## K2AuAsS4 (P21/m)
r2SCAN+rVV10 results
electron effective mass along b: 0.22 m_0
electron effective mass along an axis tilted 11 degrees from [101]: 0.66 m_0
electron effective mass along an axis tilted 10 degrees from [101̄]: 0.86 m_0

## MgV4S8 (P-1)
r2SCAN meta-GGA results
conduction-band effective mass 18° off the ac-plane normal: 2.6 m_0
electron effective mass along an axis tilted 25 degrees from [101]: 6.1 m_0
electron effective mass at 21° from the c axis: 20 m_0

## tetragonal Na₅CuO₂S (P4/mmm)
r2SCAN meta-GGA results
ab-plane effective electron mass: 0.77 m_0
electron effective mass along c: 0.51 m_0

## monoclinic Cs₃Dy₂TmSe₆ (C2/m)
r2SCAN+rVV10 results
electron effective mass along b: 0.42 m_0
me*[100]: 0.42 m_0
out-of-plane (⊥ ab) electron effective mass m*: 0.55 m_0

## rhombohedral Ba₃Sr₂Cl₁₀ (R3̄m)
r2SCAN+rVV10 results
ab-plane effective electron mass: 1.1 m_0
electron effective mass along c: 2.7 m_0

## trigonal Sc₃SeI₄Cl₃ (P3m1)
r2SCAN+rVV10 results
ab-plane effective electron mass: 1.3 m_0

## rhombohedral Na₄Ac₃NpS₈ (R3̄m)
r2SCAN+rVV10 results
ab-plane effective electron mass: 0.49 m_0
electron effective mass along c: 0.77 m_0

## monoclinic Cd₃AsIBr₂ (Pm)
r2SCAN+rVV10 results
electron effective mass along b: 0.15 m_0
electron effective mass at 4° from the c axis: 0.18 m_0
electron effective mass m* along a direction tilted 4° from the reciprocal axis a*: 0.21 m_0

## triclinic CaCrO₃ (P1̄)
r2SCAN+U results
electron effective mass along an axis tilted 5 degrees from [11̄0]: 2.7 m_0
electron effective mass along an axis tilted 6 degrees from [110]: 7.6 m_0
electron effective mass at 4° from c*: 40 m_0

## monoclinic CaLaAl₃O₇ (P2₁)
r2SCAN meta-GGA results
electron effective mass along an axis tilted 22 degrees from [101]: 0.53 m_0
electron effective mass along b: 0.57 m_0
electron effective mass along [101̄]: 0.60 m_0

## monoclinic Ni₃GeS₄ (C2)
r2SCAN meta-GGA results
electron effective mass along an axis tilted 12 degrees from [101̄]: 1.7 m_0
electron effective mass along b: 2.4 m_0
electron effective mass at 31° from c*: 5.1 m_0

## trigonal NaBiMnCl₆ (P3̄1c)
r2SCAN+U+rVV10 results
ab-plane effective electron mass: 1.1 m_0
electron effective mass along c: 25 m_0